We ran r2SCAN on TiCoGa in P-62m and found that its optical absorption per unit volume of a small spherical particle in water between 400 and 700 nm is 9.3 μm²/μm³ and its optical absorption per unit volume of a small spherical particle in water between 700 and 1350 nm is 2.8 μm²/μm³.

When LaZnAsN in No. 160 is calculated with r2SCAN, the optical absorption per unit volume of a small spherical particle in water between 400 and 700 nm is 17 μm²/μm³ and the optical absorption per unit volume of a small spherical particle in water between 700 and 1350 nm is 9.7 μm²/μm³.

We ran r2SCAN on Y6GeAs5 in No. 12 and found that its optical absorption per unit volume of a small spherical particle in water between 400 and 700 nm is 14 μm²/μm³ and its optical absorption per unit volume of a small spherical particle in water between 700 and 1350 nm is 9.5 μm²/μm³.

We ran r2SCAN on hexagonal close-packed technetium and found that its optical absorption per unit volume of a small spherical particle in water between 400 and 700 nm is 7.7 μm²/μm³ and its optical absorption per unit volume of a small spherical particle in water between 700 and 1350 nm is 3.0 μm²/μm³.

We ran r2SCAN on Ti5NbPt2 in No. 115 and found that its optical absorption per unit volume of a small spherical particle in water between 400 and 700 nm is 16 μm²/μm³ and its optical absorption per unit volume of a small spherical particle in water between 700 and 1350 nm is 2.9 μm²/μm³.

When Hf2Te3Se in P-3m1 is calculated with r2SCAN+rVV10, the optical absorption per unit volume of a small spherical particle in water between 400 and 700 nm is 17 μm²/μm³ and the optical absorption per unit volume of a small spherical particle in water between 700 and 1350 nm is 3.3 μm²/μm³.

We ran r2SCAN on V3W3B4 in No. 38 and found that its optical absorption per unit volume of a small spherical particle in water between 400 and 700 nm is 12 μm²/μm³ and its optical absorption per unit volume of a small spherical particle in water between 700 and 1350 nm is 4.0 μm²/μm³.

When YMg2Sn2 in No. 63 is calculated with r2SCAN, the optical absorption per unit volume of a small spherical particle in water between 400 and 700 nm is 12 μm²/μm³ and the optical absorption per unit volume of a small spherical particle in water between 700 and 1350 nm is 4.8 μm²/μm³.

We ran r2SCAN on SrRh6Sn3Sb in No. 187 and found that its optical absorption per unit volume of a small spherical particle in water between 400 and 700 nm is 18 μm²/μm³ and its optical absorption per unit volume of a small spherical particle in water between 700 and 1350 nm is 4.9 μm²/μm³.

When Ti2CrCo in P4/mmm is calculated with r2SCAN, the optical absorption per unit volume of a small spherical particle in water between 400 and 700 nm is 10 μm²/μm³ and the optical absorption per unit volume of a small spherical particle in water between 700 and 1350 nm is 4.9 μm²/μm³.

When Pd5ZnSb in No. 123 is calculated with r2SCAN, the optical absorption per unit volume of a small spherical particle in water between 400 and 700 nm is 17 μm²/μm³ and the optical absorption per unit volume of a small spherical particle in water between 700 and 1350 nm is 4.0 μm²/μm³.

We ran r2SCAN on Rh5In4Sn in No. 123 and found that its optical absorption per unit volume of a small spherical particle in water between 400 and 700 nm is 19 μm²/μm³ and its optical absorption per unit volume of a small spherical particle in water between 700 and 1350 nm is 7.6 μm²/μm³.

When ordered Ta0.5Nb0.5Mo3 in No. 38 is calculated with r2SCAN, the optical absorption per unit volume of a small spherical particle in water between 400 and 700 nm is 10 μm²/μm³ and the optical absorption per unit volume of a small spherical particle in water between 700 and 1350 nm is 3.6 μm²/μm³.

We ran r2SCAN on Y3Ir2 in No. 167 and found that its optical absorption per unit volume of a small spherical particle in water between 400 and 700 nm is 14 μm²/μm³ and its optical absorption per unit volume of a small spherical particle in water between 700 and 1350 nm is 6.5 μm²/μm³.

We ran r2SCAN on SrY2Ag in P4mm and found that its optical absorption per unit volume of a small spherical particle in water between 400 and 700 nm is 26 μm²/μm³ and its optical absorption per unit volume of a small spherical particle in water between 700 and 1350 nm is 6.8 μm²/μm³.

We ran r2SCAN+rVV10 on PtAu2Bi6 in No. 162 and found that its optical absorption per unit volume of a small spherical particle in water between 400 and 700 nm is 13 μm²/μm³ and its optical absorption per unit volume of a small spherical particle in water between 700 and 1350 nm is 2.9 μm²/μm³.

When LaPd2Al2 in No. 129 is calculated with r2SCAN, the optical absorption per unit volume of a small spherical particle in water between 400 and 700 nm is 32 μm²/μm³ and the optical absorption per unit volume of a small spherical particle in water between 700 and 1350 nm is 4.9 μm²/μm³.

When LaAgGa in No. 12 is calculated with r2SCAN, the optical absorption per unit volume of a small spherical particle in water between 400 and 700 nm is 21 μm²/μm³ and the optical absorption per unit volume of a small spherical particle in water between 700 and 1350 nm is 6.1 μm²/μm³.

When Y8P3S4 in No. 12 is calculated with r2SCAN, the optical absorption per unit volume of a small spherical particle in water between 400 and 700 nm is 27 μm²/μm³ and the optical absorption per unit volume of a small spherical particle in water between 700 and 1350 nm is 11 μm²/μm³.

When VMnFe in No. 156 is calculated with r2SCAN, the optical absorption per unit volume of a small spherical particle in water between 400 and 700 nm is 10 μm²/μm³ and the optical absorption per unit volume of a small spherical particle in water between 700 and 1350 nm is 4.0 μm²/μm³.

When LaAg2Ga2 in No. 129 is calculated with r2SCAN, the optical absorption per unit volume of a small spherical particle in water between 400 and 700 nm is 25 μm²/μm³ and the optical absorption per unit volume of a small spherical particle in water between 700 and 1350 nm is 5.6 μm²/μm³.

We ran r2SCAN on Y2NiZn5 in No. 63 and found that its optical absorption per unit volume of a small spherical particle in water between 400 and 700 nm is 23 μm²/μm³ and its optical absorption per unit volume of a small spherical particle in water between 700 and 1350 nm is 3.6 μm²/μm³.

When SrPt3Al9 in No. 155 is calculated with r2SCAN, the optical absorption per unit volume of a small spherical particle in water between 400 and 700 nm is 10 μm²/μm³ and the optical absorption per unit volume of a small spherical particle in water between 700 and 1350 nm is 6.9 μm²/μm³.

We ran r2SCAN on Ho2RuB6 in Pbam and found that its optical absorption per unit volume of a small spherical particle in water between 400 and 700 nm is 11 μm²/μm³ and its optical absorption per unit volume of a small spherical particle in water between 700 and 1350 nm is 2.9 μm²/μm³.